- Zn3SeS2 in Cc: SevenNet-0+D3(BJ) (machine-learned potential) unit cell volume 492.3 Å³, number of atoms in the cell 24
- h-TiAl2: PET-MAD-S 1.6 (machine-learned potential) unit cell volume 188.5 Å³, number of formula units Z 4, volume per atom 15.71 Å³
- trigonal Sr2Ca5Cd2Se3S6 in P-3m1: r²SCAN+rVV10 unit cell volume 432.5 Å³, number of formula units Z 1
- monoclinic TiNi4Ga in C2/m: r²SCAN+rVV10 unit cell volume 139.0 Å³, number of atoms in the cell 12, volume per atom 11.58 Å³
- tetragonal Ti2CoNiPt2Zn2 in P-4m2: r²SCAN unit cell volume (8 atoms) 109.8 Å³
- rhombohedral Bi6TeO12 in R-3: r²SCAN+rVV10 unit cell volume (hexagonal axes, 57 atoms) 874.4 Å³, volume per atom 15.34 Å³
- zircon DyVO4: r²SCAN unit cell volume 318.0 Å³, number of formula units Z 4
- monoclinic TlAuBr4 in P21/c: r²SCAN+rVV10 unit cell volume 373.3 Å³, number of atoms in the cell 12
- cubic CdMgPtSb in F-43m: r²SCAN unit cell volume (Z = 4) 316.5 Å³
- tetragonal Sc3Ru2Al in P4/mmm: PET-OMAD-S (machine-learned potential) unit cell volume (Z = 1) 101.5 Å³, volume per atom 16.92 Å³
- orthorhombic Sr2Co2ScN3 in Cmc21: r²SCAN unit cell volume 532.5 Å³, number of atoms in the cell 32, volume per atom 16.64 Å³
- V2O5 in Fdd2: r²SCAN unit cell volume (56 atoms) 1117 Å³
- orthorhombic Cu5AlO4 in Pnna: r²SCAN unit cell volume 462.8 Å³, number of formula units Z 4
- orthorhombic CdHgSSe in Pmm2: PBEsol+D3(BJ) unit cell volume (4 atoms) 104.0 Å³
- trigonal Tl4HfSnF12 in P-3m1: MACE-MPA-0 (machine-learned potential) unit cell volume 332.6 Å³, number of atoms in the cell 18
- monoclinic Y3Al3In2N8 in P2/m: PET-OMAD-S+D3(BJ) (machine-learned potential) unit cell volume (16 atoms) 187.2 Å³
- hexagonal Ag2O: PBEsol unit cell volume (Z = 1) 41.06 Å³
- rhombohedral CaMg2Pd4Sn in R-3m: r²SCAN unit cell volume (hexagonal axes) 423.1 Å³, number of formula units Z 3, volume per atom 17.63 Å³
- rhombohedral BaTiPCl in R3m: PW91 unit cell volume (hexagonal axes, Z = 3) 292.0 Å³, volume per atom 24.33 Å³
- hexagonal Cr4ZnGaC2 in P-6m2: r²SCAN unit cell volume (8 atoms) 95.60 Å³, volume per atom 11.95 Å³
- CdZnSe2 in P-4m2: r²SCAN unit cell volume 102.6 Å³, number of atoms in the cell 4
- trigonal AgInTe2 in P3m1: PBEsol unit cell volume 132.8 Å³, number of formula units Z 1
- monoclinic CsNpPuO6 in C2/m: r²SCAN+U unit cell volume 686.5 Å³, number of atoms in the cell 36, volume per atom 19.07 Å³
- hexagonal HoIrSn in P-62m: r²SCAN unit cell volume 186.7 Å³, number of atoms in the cell 9, volume per atom 20.74 Å³